Computed values

LaCeCu2Si2 in P-6m2
functional: GGA-PBEsol
volume of the conventional unit cell (12 atoms): 238.9 Å³

FeNi5 in P-62m
functional: LDA
conventional cell volume (Z = 1): 60.92 Å³